chalcopyrite CuGaSe2 (I-42d) was studied in r²SCAN+rVV10, where its unit-cell volume (Z = 4) equals 344.3 Å³. ZrNbF6 (Fm-3m) was studied in GGA-PBEsol, where its unit-cell volume (Z = 4) equals 564.4 Å³. Within rev-vdW-DF2, trigonal Sc2ZrP2 (P-3m1) is found to have a unit-cell volume (5 atoms) of 99.75 Å³. rhombohedral HfTiZrS3Se3 (R3) was studied in SevenNet-l3i5+D3(BJ) (machine-learned potential), where its unit-cell volume (hexagonal axes) equals 592.4 Å³ and its number of atoms in the cell equals 27.